Calculated properties

[r²SCAN] rock-salt cerium monocarbide: total magnetic moment = 0.00 μB/formula unit
[HSE] Ge2Si (Cmc21, No. 36): total magnetic moment = 0.00 μB/formula unit
[r²SCAN+rVV10] cubic scandium fluoride: total magnetic moment = 0.00 μB/formula unit
[r²SCAN] GdScBi (I4/mmm, No. 139): total magnetic moment = 8.95 μB/formula unit